formula	space group	system	method	remark	result
TmIr<sub>3</sub>B<sub>2</sub>	P6/mmm	free carriers (electrons)	r2SCAN with spin–orbit coupling	The undoped crystal's own electrons and holes change the coefficient by 10 μV/K or more up to 10²¹ per cm³ at 300 K, up to 10²¹ at 600 K and up to 10²¹ at 900 K, and the second set's often at heavier doping and lower temperature too. Those values hang on the overlap, and on giving electrons and holes the same relaxation time. r2SCAN can close a real gap. In the DFT code and without spin-orbit coupling, HSE06 gives these bands no gap	S at carrier concentration 1e+18 cm⁻³ and T = 900 K -29 μV K⁻¹; S at carrier concentration 1e+19 cm⁻³ and T = 900 K -29 μV K⁻¹; S at carrier concentration 1e+20 cm⁻³ and T = 900 K -29 μV K⁻¹; S at carrier concentration 1e+21 cm⁻³ and T = 900 K -28 μV K⁻¹
BaCu<sub>4</sub>As<sub>2</sub>	R-3m	free carriers (electrons)	r2SCAN with spin–orbit coupling	The undoped crystal's own electrons and holes change the coefficient by 10 μV/K or more up to 10²¹ per cm³ at 300 K, up to 10²¹ at 600 K and up to 10²¹ at 900 K, and the second set's often at heavier doping and lower temperature too. Those values hang on the overlap, and on giving electrons and holes the same relaxation time. r2SCAN can close a real gap	S at carrier concentration 1e+21 cm⁻³ and T = 900 K -12 μV K⁻¹
Mg<sub>3</sub>Te<sub>2</sub>Se	Cc	free carriers (electrons)	HSE06 with spin–orbit coupling	-	S at carrier concentration 1e+18 cm⁻³ and T = 900 K -458 μV K⁻¹; S at carrier concentration 1e+19 cm⁻³ and T = 900 K -270 μV K⁻¹; S at carrier concentration 1e+20 cm⁻³ and T = 900 K -147 μV K⁻¹
Te<sub>2</sub>SeO<sub>7</sub>	Pmn2<sub>1</sub>	free holes	r2SCAN with spin–orbit coupling	-	S at carrier concentration 1e+18 cm⁻³ and T = 900 K 707 μV K⁻¹; S at carrier concentration 1e+19 cm⁻³ and T = 900 K 509 μV K⁻¹; S at carrier concentration 1e+20 cm⁻³ and T = 900 K 312 μV K⁻¹; S at carrier concentration 1e+21 cm⁻³ and T = 900 K 123 μV K⁻¹
Zn<sub>2</sub>PtO<sub>4</sub>	P4<sub>3</sub>22	free holes	r2SCAN with spin–orbit coupling	The holes are so heavy that they may hop rather than move in bands, which the calculation assumes	S at carrier concentration 1e+18 cm⁻³ and T = 900 K 822 μV K⁻¹; S at carrier concentration 1e+19 cm⁻³ and T = 900 K 624 μV K⁻¹; S at carrier concentration 1e+20 cm⁻³ and T = 900 K 426 μV K⁻¹; S at carrier concentration 1e+21 cm⁻³ and T = 900 K 231 μV K⁻¹
ScAsS<sub>3</sub>	Pnma	free holes	HSE06 with spin–orbit coupling	-	S at carrier concentration 1e+18 cm⁻³ and T = 900 K 710 μV K⁻¹; S at carrier concentration 1e+19 cm⁻³ and T = 900 K 513 μV K⁻¹; S at carrier concentration 1e+20 cm⁻³ and T = 900 K 316 μV K⁻¹; S at carrier concentration 1e+21 cm⁻³ and T = 900 K 131 μV K⁻¹
Hf3Ni4Sb4	I-42m	holes	r2SCAN with spin–orbit coupling	The undoped crystal's own electrons and holes change the coefficient by 10 μV/K or more up to 10¹⁸ per cm³ at 600 K and up to 10¹⁹ at 900 K, and the second set's often at heavier doping and lower temperature too. Those values, of which some even have their sign reversed, hang on the gap, and on giving electrons and holes the same relaxation time. HSE06 gives these bands a gap of 0.84 eV	S at carrier concentration 1e+18 cm⁻³ and T = 900 K -41 μV K⁻¹; S at carrier concentration 1e+19 cm⁻³ and T = 900 K 379 μV K⁻¹; S at carrier concentration 1e+20 cm⁻³ and T = 900 K 372 μV K⁻¹; S at carrier concentration 1e+21 cm⁻³ and T = 900 K 181 μV K⁻¹
Al<sub>2</sub>SnO<sub>4</sub>	Ama2	free carriers (electrons)	HSE06 with spin–orbit coupling	-	S at carrier concentration 1e+18 cm⁻³ and T = 900 K -711 μV K⁻¹; S at carrier concentration 1e+19 cm⁻³ and T = 900 K -513 μV K⁻¹; S at carrier concentration 1e+20 cm⁻³ and T = 900 K -317 μV K⁻¹; S at carrier concentration 1e+21 cm⁻³ and T = 900 K -132 μV K⁻¹
Mg3MoN4	C2/m	electrons	HSE06 with spin–orbit coupling	-	S at carrier concentration 1e+18 cm⁻³ and T = 900 K -721 μV K⁻¹; S at carrier concentration 1e+19 cm⁻³ and T = 900 K -523 μV K⁻¹; S at carrier concentration 1e+20 cm⁻³ and T = 900 K -327 μV K⁻¹; S at carrier concentration 1e+21 cm⁻³ and T = 900 K -147 μV K⁻¹
Ca4SbPO	I4mm	electrons	r2SCAN with spin–orbit coupling	-	S at carrier concentration 1e+18 cm⁻³ and T = 900 K -521 μV K⁻¹; S at carrier concentration 1e+19 cm⁻³ and T = 900 K -326 μV K⁻¹; S at carrier concentration 1e+20 cm⁻³ and T = 900 K -154 μV K⁻¹; S at carrier concentration 1e+21 cm⁻³ and T = 900 K -74 μV K⁻¹
cubic antiperovskite K<sub>3</sub>AuO	-	free carriers (electrons)	r2SCAN with spin–orbit coupling	The undoped crystal's own electrons and holes change the coefficient by 10 μV/K or more up to 10¹⁸ per cm³ at 600 K and up to 10¹⁹ at 900 K, and the second set's often at heavier doping and lower temperature too. Those values hang on the gap, and on giving electrons and holes the same relaxation time. r2SCAN usually makes a gap too narrow. HSE06 gives these bands a gap of 1.39 eV	S at carrier concentration 1e+18 cm⁻³ and T = 900 K -258 μV K⁻¹; S at carrier concentration 1e+19 cm⁻³ and T = 900 K -309 μV K⁻¹; S at carrier concentration 1e+20 cm⁻³ and T = 900 K -240 μV K⁻¹; S at carrier concentration 1e+21 cm⁻³ and T = 900 K -92 μV K⁻¹
Ca<sub>3</sub>MgO<sub>4</sub>	Cmmm	free holes	r2SCAN with spin–orbit coupling	-	S at carrier concentration 1e+18 cm⁻³ and T = 900 K 811 μV K⁻¹; S at carrier concentration 1e+19 cm⁻³ and T = 900 K 613 μV K⁻¹; S at carrier concentration 1e+20 cm⁻³ and T = 900 K 415 μV K⁻¹; S at carrier concentration 1e+21 cm⁻³ and T = 900 K 225 μV K⁻¹
HgZnTe<sub>2</sub>	Pmn2<sub>1</sub>	free carriers (electrons)	HSE06 with spin–orbit coupling	-	S at carrier concentration 1e+18 cm⁻³ and T = 900 K -299 μV K⁻¹; S at carrier concentration 1e+19 cm⁻³ and T = 900 K -138 μV K⁻¹
BaAsF	Cmcm	free carriers (electrons)	HSE06 with spin–orbit coupling	-	S at carrier concentration 1e+18 cm⁻³ and T = 900 K 0 μV K⁻¹; S at carrier concentration 1e+19 cm⁻³ and T = 900 K 0 μV K⁻¹; S at carrier concentration 1e+20 cm⁻³ and T = 900 K 0 μV K⁻¹; S at carrier concentration 1e+21 cm⁻³ and T = 900 K 3 μV K⁻¹
BiAl2S4	P4/nnc	holes	HSE06 with spin–orbit coupling	-	S at carrier concentration 1e+18 cm⁻³ and T = 900 K 740 μV K⁻¹; S at carrier concentration 1e+19 cm⁻³ and T = 900 K 542 μV K⁻¹; S at carrier concentration 1e+20 cm⁻³ and T = 900 K 344 μV K⁻¹; S at carrier concentration 1e+21 cm⁻³ and T = 900 K 151 μV K⁻¹
HgO	P3221	holes	HSE06 with spin–orbit coupling	-	S at carrier concentration 1e+18 cm⁻³ and T = 900 K 819 μV K⁻¹; S at carrier concentration 1e+19 cm⁻³ and T = 900 K 621 μV K⁻¹; S at carrier concentration 1e+20 cm⁻³ and T = 900 K 423 μV K⁻¹; S at carrier concentration 1e+21 cm⁻³ and T = 900 K 227 μV K⁻¹
ruarsite (RuAsS)	P21/c	electrons	r2SCAN with spin–orbit coupling	The undoped crystal's own electrons and holes change the coefficient by 10 μV/K or more up to 10¹⁹ per cm³ at 900 K, and the second set's often at heavier doping and lower temperature too. Those values hang on the gap, and on giving electrons and holes the same relaxation time. r2SCAN usually makes a gap too narrow. HSE06 gives these bands a gap of 1.51 eV	S at carrier concentration 1e+18 cm⁻³ and T = 900 K -187 μV K⁻¹; S at carrier concentration 1e+19 cm⁻³ and T = 900 K -544 μV K⁻¹; S at carrier concentration 1e+20 cm⁻³ and T = 900 K -376 μV K⁻¹; S at carrier concentration 1e+21 cm⁻³ and T = 900 K -199 μV K⁻¹
langasite-type La<sub>3</sub>Ga<sub>5</sub>ZrO<sub>14</sub>	-	free carriers (electrons)	HSE06 with spin–orbit coupling	-	S at carrier concentration 1e+18 cm⁻³ and T = 900 K -532 μV K⁻¹; S at carrier concentration 1e+19 cm⁻³ and T = 900 K -336 μV K⁻¹; S at carrier concentration 1e+20 cm⁻³ and T = 900 K -156 μV K⁻¹
CaNbVO<sub>6</sub>	P-31c	free carriers (electrons)	r2SCAN with spin–orbit coupling	The electrons are so heavy that they may hop rather than move in bands, which the calculation assumes	S at carrier concentration 1e+18 cm⁻³ and T = 900 K -868 μV K⁻¹; S at carrier concentration 1e+19 cm⁻³ and T = 900 K -669 μV K⁻¹; S at carrier concentration 1e+20 cm⁻³ and T = 900 K -471 μV K⁻¹; S at carrier concentration 1e+21 cm⁻³ and T = 900 K -271 μV K⁻¹
Sr<sub>2</sub>Ca<sub>2</sub>P<sub>2</sub>O	I4/mmm	free carriers (electrons)	HSE06 with spin–orbit coupling	-	S at carrier concentration 1e+18 cm⁻³ and T = 900 K -508 μV K⁻¹; S at carrier concentration 1e+19 cm⁻³ and T = 900 K -312 μV K⁻¹; S at carrier concentration 1e+20 cm⁻³ and T = 900 K -138 μV K⁻¹
Li<sub>2</sub>SnS<sub>3</sub>	C2/c	free carriers (electrons)	r2SCAN with spin–orbit coupling	-	S at carrier concentration 1e+18 cm⁻³ and T = 900 K -702 μV K⁻¹; S at carrier concentration 1e+19 cm⁻³ and T = 900 K -504 μV K⁻¹; S at carrier concentration 1e+20 cm⁻³ and T = 900 K -309 μV K⁻¹; S at carrier concentration 1e+21 cm⁻³ and T = 900 K -128 μV K⁻¹
La<sub>2</sub>AgP<sub>2</sub>O	C2/m	free carriers (electrons)	HSE06 with spin–orbit coupling	-	S at carrier concentration 1e+18 cm⁻³ and T = 900 K -61 μV K⁻¹; S at carrier concentration 1e+19 cm⁻³ and T = 900 K -329 μV K⁻¹; S at carrier concentration 1e+20 cm⁻³ and T = 900 K -215 μV K⁻¹; S at carrier concentration 1e+21 cm⁻³ and T = 900 K -70 μV K⁻¹
In<sub>2</sub>WO<sub>6</sub>	P4<sub>2</sub>/mnm	free carriers (electrons)	r2SCAN with spin–orbit coupling	-	S at carrier concentration 1e+18 cm⁻³ and T = 900 K -602 μV K⁻¹; S at carrier concentration 1e+19 cm⁻³ and T = 900 K -404 μV K⁻¹; S at carrier concentration 1e+20 cm⁻³ and T = 900 K -216 μV K⁻¹; S at carrier concentration 1e+21 cm⁻³ and T = 900 K -81 μV K⁻¹
GeO	Pca2<sub>1</sub>	free carriers (electrons)	HSE06 with spin–orbit coupling	-	S at carrier concentration 1e+18 cm⁻³ and T = 900 K -776 μV K⁻¹; S at carrier concentration 1e+19 cm⁻³ and T = 900 K -578 μV K⁻¹; S at carrier concentration 1e+20 cm⁻³ and T = 900 K -381 μV K⁻¹; S at carrier concentration 1e+21 cm⁻³ and T = 900 K -195 μV K⁻¹
SrCa(O2)2	C2	electrons	r2SCAN with spin–orbit coupling	-	S at carrier concentration 1e+18 cm⁻³ and T = 900 K -752 μV K⁻¹; S at carrier concentration 1e+19 cm⁻³ and T = 900 K -553 μV K⁻¹; S at carrier concentration 1e+20 cm⁻³ and T = 900 K -356 μV K⁻¹; S at carrier concentration 1e+21 cm⁻³ and T = 900 K -166 μV K⁻¹
LaMg3As3	P63/mmc	holes	HSE06 with spin–orbit coupling	-	S at carrier concentration 1e+18 cm⁻³ and T = 900 K 625 μV K⁻¹; S at carrier concentration 1e+19 cm⁻³ and T = 900 K 475 μV K⁻¹; S at carrier concentration 1e+20 cm⁻³ and T = 900 K 282 μV K⁻¹; S at carrier concentration 1e+21 cm⁻³ and T = 900 K 132 μV K⁻¹
cubic antiperovskite Ca3GeO	Pm-3m	holes	r2SCAN with spin–orbit coupling	The undoped crystal's own electrons and holes change the coefficient by 10 μV/K or more up to 10¹⁹ per cm³ at 600 K and up to 10¹⁹ at 900 K, and the second set's often at heavier doping and lower temperature too. Those values hang on the gap, and on giving electrons and holes the same relaxation time. r2SCAN usually makes a gap too narrow. HSE06 gives these bands a gap of 0.44 eV	S at carrier concentration 1e+18 cm⁻³ and T = 900 K 51 μV K⁻¹; S at carrier concentration 1e+19 cm⁻³ and T = 900 K 159 μV K⁻¹; S at carrier concentration 1e+20 cm⁻³ and T = 900 K 154 μV K⁻¹
HgZnS<sub>2</sub>	Pmn2<sub>1</sub>	free carriers (electrons)	HSE06 with spin–orbit coupling	-	S at carrier concentration 1e+18 cm⁻³ and T = 900 K -398 μV K⁻¹; S at carrier concentration 1e+19 cm⁻³ and T = 900 K -210 μV K⁻¹; S at carrier concentration 1e+20 cm⁻³ and T = 900 K -75 μV K⁻¹
AgAsSe<sub>3</sub>F<sub>6</sub>	C2/m	free carriers (electrons)	HSE06 with spin–orbit coupling	-	S at carrier concentration 1e+18 cm⁻³ and T = 900 K -722 μV K⁻¹; S at carrier concentration 1e+19 cm⁻³ and T = 900 K -524 μV K⁻¹; S at carrier concentration 1e+20 cm⁻³ and T = 900 K -327 μV K⁻¹; S at carrier concentration 1e+21 cm⁻³ and T = 900 K -142 μV K⁻¹
K<sub>2</sub>GeSe<sub>3</sub>	P-1	free carriers (electrons)	HSE06 with spin–orbit coupling	-	S at carrier concentration 1e+18 cm⁻³ and T = 900 K -689 μV K⁻¹; S at carrier concentration 1e+19 cm⁻³ and T = 900 K -491 μV K⁻¹; S at carrier concentration 1e+20 cm⁻³ and T = 900 K -294 μV K⁻¹; S at carrier concentration 1e+21 cm⁻³ and T = 900 K -102 μV K⁻¹
LiSO<sub>3</sub>F	C2/m	free carriers (electrons)	r2SCAN with spin–orbit coupling	-	S at carrier concentration 1e+18 cm⁻³ and T = 900 K -581 μV K⁻¹; S at carrier concentration 1e+19 cm⁻³ and T = 900 K -384 μV K⁻¹; S at carrier concentration 1e+20 cm⁻³ and T = 900 K -195 μV K⁻¹; S at carrier concentration 1e+21 cm⁻³ and T = 900 K -62 μV K⁻¹
Y3CuGeSe7	P63	electrons	r2SCAN with spin–orbit coupling	-	S at carrier concentration 1e+18 cm⁻³ and T = 900 K -623 μV K⁻¹; S at carrier concentration 1e+19 cm⁻³ and T = 900 K -425 μV K⁻¹; S at carrier concentration 1e+20 cm⁻³ and T = 900 K -234 μV K⁻¹; S at carrier concentration 1e+21 cm⁻³ and T = 900 K -71 μV K⁻¹